Calculated properties

| Compound | Case | Method | Mean isomer shift against a source in SmPd3 [mm/s] |
|---|---|---|---|
| rhombohedral Co7Gd2 | 155Gd Mössbauer resonance | r2SCAN meta-GGA | 0.13 |